DFT results

Crystal	Space group	Functional	Unit cell volume [Å³]	Number of atoms in the cell
Ti₂Si	I4/mcm	mBEEF	183.2	12